Computed values

Calculations on Na6CdBr6Cl2 (Fm-3m) with r²SCAN+rVV10 yield a formation energy relative to the convex hull of 9 meV/atom, an energy of cohesion of 3.04 eV/atom and a mass density of 3.44 g/cc. Calculations on tetragonal Cs$_2$CdCrCl$_6$ (I4/mmm, No. 139) with r²SCAN+U+rVV10 yield a formation energy relative to the convex hull of 7 meV/atom and a mass density of 3.90 g/cc.